DFT results

Crystal & Space group & Functional & Result \\
\hline
Y2V2O7 & Fd-3m & r2SCAN+U & volume of the conventional unit cell (88 atoms) 1001 Å³ \\
RhPt2Zn & P4/mmm & SCAN & volume of the unit cell 56.02 Å³; number of formula units Z 1 \\
PtCuAl$_{4}$ & No. 97 & GGA-PBEsol & volume of the unit cell (Z = 2) 183.0 Å³; volume per atom 15.25 Å³ \\
Bi$_{2}$O$_{2}$S & No. 139 & WC & conventional cell volume 178.6 Å³; number of atoms in the cell 10 \\
Cs$_{4}$RhO$_{4}$ & No. 12 & HSE & conventional cell volume (18 atoms) 451.6 Å³ \\
VCu$_{2}$Ge & No. 139 & GGA-PBEsol & conventional cell volume 101.9 Å³; number of formula units Z 2 \\
HfTe2 & Fd-3m & SevenNet-l3i5 (machine-learned potential) & cell volume 1528 Å³; number of atoms in the cell 48 \\
Zr$_{6}$IrIn & No. 148 & r²SCAN & volume of the conventional unit cell (hexagonal axes) 514.8 Å³; number of formula units Z 3 \\
Ag$_{2}$CdO$_{4}$ & No. 57 & r²SCAN & unit cell volume (28 atoms) 354.2 Å³; volume per atom 12.65 Å³ \\
Ag13OsO6 & Fm-3c & r²SCAN & conventional cell volume (160 atoms) 2301 Å³ \\
scheelite-type BaMoO$_{4}$ & No. 88 & r2SCAN+U & unit-cell volume 402.5 Å³; number of atoms in the cell 24 \\
CePtSi & No. 109 & r²SCAN & conventional cell volume 256.4 Å³; number of atoms in the cell 12; volume per atom 21.37 Å³ \\
HfSnPt$_{3}$Se$_{10}$ & No. 156 & rVV10 & unit cell volume (Z = 1) 355.0 Å³ \\
Cu$_{2}$Zn$_{3}$O$_{2}$(AsO$_{4}$)$_{2}$ & No. 2 & r2SCAN+U+rVV10 & unit cell volume (Z = 1) 194.0 Å³ \\
MgY$_{2}$Ge$_{2}$ & No. 127 & BLYP & conventional cell volume 234.7 Å³; number of atoms in the cell 10 \\
B2 RhAl & Pm-3m & GGA-PBE & volume of the unit cell 27.25 Å³; number of atoms in the cell 2 \\
BaMo3S3 & P63/m & r²SCAN & unit cell volume 290.1 Å³; number of atoms in the cell 14 \\
Be$_{2}$Sn$_{2}$P$_{3}$As & No. 5 & vdW-DF2 & unit cell volume (16 atoms) 353.4 Å³ \\
L12 FeNi$_{3}$ & No. 221 & GGA-PBE & unit cell volume 44.41 Å³; number of atoms in the cell 4 \\
Ir$_{32}$PtIn$_{15}$B$_{32}$ & No. 12 & r²SCAN & volume of the conventional unit cell (Z = 2) 2010 Å³; volume per atom 12.56 Å³ \\
In$_{4}$AsP$_{3}$ & No. 221 & HSE & unit cell volume 169.4 Å³; number of atoms in the cell 8 \\
Fe$_{3}$AlSi$_{2}$ & No. 123 & r²SCAN & conventional cell volume 63.12 Å³; number of atoms in the cell 6 \\
Ga$_{2}$GeB$_{2}$O$_{8}$ & No. 14 & r²SCAN & unit-cell volume (26 atoms) 233.5 Å³ \\
Nb$_{6}$Mo & No. 12 & HSE & volume of the conventional unit cell (14 atoms) 244.0 Å³ \\